SCAN gives spinel MnCr2S4 in Fd-3m a magnetic moment per atom of 0.14 μB/atom. Measurements on it find a saturation moment per atom of 0.171 μB (spinel, canted Yafet-Kittel spin structure).

r2SCAN gives Ba$_2$B$_{10}$O$_{17}$ in P$\bar{1}$ a magnetic moment per atom of 0.00 μB/atom.

r2SCAN gives τ-Co$_{21}$Hf$_2$B$_6$ a magnetic moment per atom of 0.95 μB/atom.

r2SCAN gives CoTi$_2$Se$_4$ (cobalt titanium selenide) in C2/m a magnetic moment per atom of 0.00 μB/atom.

r2SCAN gives K2InGaS4 in C2/c a magnetic moment per atom of 0.00 μB/atom.

r²SCAN+rVV10 gives Hf$_3$VP$_4$ (hafnium vanadium phosphide) in P3m1 a magnetic moment per atom of 0.20 μB/atom.

PBEsol predicts that Lu$_3$Ru$_4$Ge$_{13}$ (lutetium ruthenium germanide) in Pm$\bar{3}$n has a magnetic moment per atom of 0.00 μB/atom.

r2SCAN gives Hf4N3 in R3m a magnetic moment per atom of 0.10 μB/atom.

LDA gives RaCrS2 in P4/nmm (spins alternating (110) planes) a magnetic moment per atom of 0.00 μB/atom.

r2SCAN gives CePd₂Al₃ in P6/mmm, No. 191 a magnetic moment per atom of 0.00 μB/atom.

r2SCAN predicts that intermetallic Ac$_3$Pt$_8$Au in R3m has a magnetic moment per atom of 0.00 μB/atom.

optB86b-vdW predicts that Hf$_2$TiTe$_2$ (hafnium titanium telluride) in I4/mmm (remark: the magnetic order is undecided) has a magnetic moment per atom of 0.00 μB/atom.